Calculated properties

Within r2SCAN meta-GGA, Gd2 Ge2 O7 in P4₁2₁2, tetragonal is found to have a lattice vibrational entropy at 50 K of 16 J/(mol K), a lattice vibrational entropy at 100 K of 62 J/(mol K), a lattice vibrational entropy at 200 K of 154 J/(mol K), a lattice vibrational entropy at 298 K of 230 J/(mol K), a lattice vibrational entropy at 600 K of 393 J/(mol K) and a lattice vibrational entropy at 1000 K of 525 J/(mol K). Within r2SCAN meta-GGA, YBiO3 in R3c is found to have a lattice vibrational entropy at 50 K of 14.5 J/(mol K), a lattice vibrational entropy at 100 K of 40.0 J/(mol K), a lattice vibrational entropy at 200 K of 89.0 J/(mol K), a lattice vibrational entropy at 298 K of 128.0 J/(mol K), a lattice vibrational entropy at 600 K of 207.5 J/(mol K) and a lattice vibrational entropy at 1000 K of 269.0 J/(mol K).